Simulation summary

BaHfWN₄ (#11) / r2SCAN / ratio of bulk modulus to shear modulus: 3.66 / longitudinal sound velocity vL: 3.68 km/s / transverse acoustic velocity: 1.65 km/s / average sound speed v_avg: 1.86 km/s / Debye characteristic temperature: 216 K / minimum lattice thermal conductivity: 0.59 W m⁻¹ K⁻¹
Ba₈IrPt₂ (#12) / r2SCAN (remark: metallic, and in good metals electrons carry most of the heat) / ratio of bulk modulus to shear modulus: 1.94 / longitudinal sound velocity vL: 2.33 km/s / transverse acoustic velocity: 1.29 km/s / average sound speed v_avg: 1.44 km/s / Debye characteristic temperature: 118 K / minimum lattice thermal conductivity: 0.21 W m⁻¹ K⁻¹
Ba₂Pt₆GaP (#166) / r2SCAN (remark: metallic, and in good metals electrons carry most of the heat) / ratio of bulk modulus to shear modulus: 3.93 / longitudinal sound velocity vL: 3.64 km/s / transverse acoustic velocity: 1.59 km/s / average sound speed v_avg: 1.79 km/s / Debye characteristic temperature: 193 K / minimum lattice thermal conductivity: 0.50 W m⁻¹ K⁻¹
La3RuIn3Ge2 (P-62m) / r2SCAN (remark: metallic, and in good metals electrons carry most of the heat) / ratio of bulk modulus to shear modulus: 1.66 / longitudinal sound velocity vL: 4.20 km/s / transverse acoustic velocity: 2.43 km/s / average sound speed v_avg: 2.70 km/s / Debye characteristic temperature: 276 K / minimum lattice thermal conductivity: 0.59 W m⁻¹ K⁻¹